First-principles data

| crystal | space group | functional | calculated E_g (direct) [eV] |
|---|---|---|---|
| triclinic Mn8O13F3 | P1 | HSE | 1.22 |